Computed values

Calculations on YNiRuGa2 in I-4m2 with r2SCAN yield a bulk modulus of 123 GPa.

Calculations on hexagonal Ca3GaN3 in P63/m, hexagonal (T/K = 600) with r2SCAN yield a lattice thermal conductivity (a) of 3.5 W/(m K), a lattice thermal conductivity (b) of 3.5 W/(m K) and a lattice thermal conductivity (c) of 4.3 W/(m K).

Calculations on L12 CrPd3 (shear strain of +2.25% between the [110] and [001] directions) with HSE06 (remark: not the ground state) yield a calculated band gap of 0.00 eV.

Calculations on monoclinic RbAg2F5 in C2/c, monoclinic with r2SCAN yield a hole mass (along b) of 3.5 m_e, a hole mass (at 19° from [101]) of 5.4 m_e and a hole mass (at 8° from [10−1]) of 16 m_e.

Calculations on tetragonal V4NiRu5 in P4/mmm, tetragonal with r2SCAN yield a unscreened plasma energy of free electrons of 3.40 eV, a least unscreened plasma energy over polarisations of 2.46 eV, a lowest plasmon of 10.83 eV, a sunlight absorbed by an opaque piece of 35 %, a daylight through a 10 nm film of 9 % and a width of hyperbolic range of 0.00 eV.

As measured, Ag2HgSnS4 (orthorhombic) has a density of 5.774 g/cm³ (calculated from lattice parameters, X-ray). With r2SCAN, we obtain for tetragonal Ag2HgSnS4 in I-42m, tetragonal a density of 5.57 g/cm³, an energy above competing phases of -3 meV/atom and a cohesive energy of 2.95 eV/atom.

Calculations on monoclinic HgAuSe in C2/m, monoclinic with r2SCAN+rVV10 yield a calculated least direct gap of 0.48 eV and a calculated band gap with spin-orbit coupling of 0.19 eV.

Calculations on tetragonal La2Pd3ZnSi4 in P-4m2, tetragonal with r2SCAN yield an absorption of a small sphere in water (400 to 700 nm) of 18 μm²/μm³ and an absorption of a small sphere in water (700 to 1350 nm) of 7.9 μm²/μm³.

With r2SCAN+U, we obtain for trigonal Al4V2O9 in P-3c1, trigonal a distance to the next valence band of its spin of 0.00 eV.

With r2SCAN, we obtain for tetragonal BaMg4Pb2Si in P4/mmm, tetragonal a lowest optical phonon at the zone centre (negative if imaginary) of 38.47 cm⁻¹.

Calculations on orthorhombic NbPd6Cu5 in Cmmm, orthorhombic with r2SCAN yield a resistivity times mean free path along worst axis of 24.7 ×10⁻¹⁶ Ω m².

With r2SCAN, we obtain for tetragonal BaRhPF in P4/nmm, tetragonal a mean Bader charge (Ba) of 1.54 e, a mean Bader charge (Rh) of -0.19 e, a mean Bader charge (P) of -0.50 e and a mean Bader charge (F) of -0.85 e.

Calculations on a zirconium-for-thulium substitution in rhombohedral Tm6UO12 in R-3, rhombohedral with HSE06 (remark: further charges may be stable; 4f levels left out) yield a transition level above valence band (+1/0) of 2.48 eV and a transition level below conduction band (+1/0) of 1.24 eV.

With r2SCAN, we obtain for tetragonal La2RuPN in P4/nmm, tetragonal a formation energy of -1.23 eV/atom.

With r2SCAN+rVV10 with HSE06 band edges, we obtain for an aluminum-for-zinc substitution in tetragonal ordered Hg0.5Zn0.5Te in P-4m2, tetragonal (under the most favorable growth conditions for the defect) a formation energy with Fermi level at valence band top (charge +1) of -0.36 eV and a formation energy with Fermi level at valence band top (charge 0) of 0.60 eV.

With r2SCAN+rVV10, we obtain for TiSe2 (0001) (P-3m1)/ZnSiO3 (010) (C2/c) (remark: this method failed a lab check: work of separation) a work of separation of 0.28 J/m².